Computed values

crystal & space group & system & theory & result \\
\hline
ErAl2 & Fd-3m & (100) surface, ending in 2 Al over Er & r²SCAN & work function 4.20 eV \\
Nb₁₂Pd₃Ta & Pmmm & - & r²SCAN & CIE 1976 lightness 85; a* 0.00; b* coordinate in CIELAB colour space 2; CIELAB chroma C* 2 \\
S₂TeZr & Pm & +3% biaxial strain in the (001) plane, other dimensions held & rev-vdW-DF2 & calculated Eg 0.00 eV \\
AgAuSrZn₂ & Imm2 & - & r²SCAN & ρλ along the worst axis 18.6 ×10⁻¹⁶ Ω m² \\
AlPd₂Y & P6₃/mmc & at 12 GPa & r²SCAN & volume 17.1 A^3/atom \\
La4YCu5 & P4/mmm & - & r²SCAN & Cu 3d electron count per atom (filled states) 9.7; band center ε_3d − EF of occupied Cu states -3.06 eV \\
KAc2CuO5 & P4/mbm & - & r²SCAN & Cu NQCC (absolute value) 45.3 MHz; highest-frequency Cu NQR line 22.8 MHz; Vzz(Ac) 27.3 ×10²¹ V/m²; quadrupole asymmetry parameter for actinium 0.33 \\
AlB2N3 & P-4m2 & at 3 GPa & MS1 & calculated Eg 2.83 eV \\
As₂B₈BiP₂Sb₃ & Pm & - & HSE & density 5.864 g cm⁻³; average nearest-neighbor distance ⟨dNN⟩ 2.074 Å; unit cell dimension a 6.093 Å; lattice parameter b 3.517 Å; cell parameter along the c axis 11.71 Å; conventional unit cell angle β 99.99 degrees \\
CoMnSb & Fm-3m & - & r²SCAN & bulk modulus 101 GPa \\
Cd₂GeP₄ & Pnma & at 600 K & r²SCAN & v_median of heat carriers along the axis of largest κ 2.0 km s⁻¹; τ_median of heat carriers along the axis of largest κ 11 ps \\
AgIn₃K₂Se₆ & C2/c & - & HSE & calculated Eg 2.06 eV \\